{"compound": "Ba2GaLiS4", "space_group": "P21/m, monoclinic", "system": "calculated at 300 K", "method": "r2SCAN+rVV10", "frequency below which heat is carried (50%) [cm-1]": 42, "frequency below which heat is carried (90%) [cm-1]": 214}